Calculated properties

1. orthorhombic Au₂GeMoO₆ [C222₁]: r²SCAN heat of formation -1.27 eV per atom
2. Ca3Al2Ge3O12 [Ia-3d]: r²SCAN heat of formation -2.78 eV per atom
3. orthorhombic NaCa₃Bi₂N₄ [Pmmm]: r²SCAN heat of formation -0.57 eV per atom
4. tetragonal Pd₂MgCu₃ [P4/mmm]: PET-OMAD-S (machine-learned potential) heat of formation -0.14 eV per atom
5. orthorhombic BaPb₂Te₂Se [Immm]: PBEsol heat of formation -0.89 eV per atom
6. monoclinic Pb₂GeSiO₈ [C2/m]: PBEsol heat of formation -1.42 eV per atom
7. orthorhombic Al₂PSb [Pmc2₁]: RPA@r2SCAN heat of formation -0.51 eV per atom
8. SrPbHf2O6 [Pmn21]: r²SCAN heat of formation -3.20 eV per atom
9. Cd2GeSiAs4 [P1]: PET-OMat-S (machine-learned potential) heat of formation -0.02 eV per atom
10. tetragonal ZrTa₂Nb₃ [P4/mmm]: MS1 heat of formation 0.04 eV per atom
11. tetragonal MnFePd₂Ni₄ [P4/mmm]: optB88-vdW (remark: doubtful: it includes the strain energy of another functional's geometry) heat of formation -0.06 eV per atom
12. monoclinic SrCa₂MnCl₈ [P2/m]: r2SCAN+U+rVV10 heat of formation -2.45 eV per atom